DFT results

[r²SCAN] tantalum monophosphide [I4₁md]: mean absorption cross section per unit volume of a small sphere in water at wavelengths from 400 to 700 nm = 10.1 μm² per μm³
[r²SCAN] Ir₂SrAs₂ [I4/mmm], wavelength: 633, thickness: 10: mean absorption cross section per unit volume of a small sphere in water at wavelengths from 400 to 700 nm = 16.3 μm² per μm³, mean absorption cross section per unit volume of a small sphere in water at wavelengths from 700 to 1350 nm = 8.5 μm² per μm³, average interband ε2 from 800 to 2500 nm = 10.9
[PBEsol] CdRh₂Hf [Fm3̄m], wavelength: 633, thickness: 10: mean absorption cross section per unit volume of a small sphere in water at wavelengths from 400 to 700 nm = 13.9 μm² per μm³, mean absorption cross section per unit volume of a small sphere in water at wavelengths from 700 to 1350 nm = 4.7 μm² per μm³, average interband ε2 from 800 to 2500 nm = 44.5
[PBEsol] Bi₂PtBa₂ [Immm], wavelength: 633, thickness: 10: mean absorption cross section per unit volume of a small sphere in water at wavelengths from 400 to 700 nm = 14.9 μm² per μm³, mean absorption cross section per unit volume of a small sphere in water at wavelengths from 700 to 1350 nm = 3.9 μm² per μm³, average interband ε2 from 800 to 2500 nm = 15.1